Calculated properties

Rh3Pd2Ni2 (No. 160) / MACE-MPA-0 (machine-learned potential) / unit cell volume (hexagonal axes, 21 atoms): 288.1 Å³
NaW(O2)F5 (No. 42) / r2SCAN+U+rVV10 / unit cell volume (36 atoms): 578.9 Å³
breithauptite (NiSb) (P63/mmc) / LDA / unit cell volume (4 atoms): 65.14 Å³ / volume per atom: 16.29 Å³
Si (No. 12) / r²SCAN / unit cell volume (16 atoms): 335.3 Å³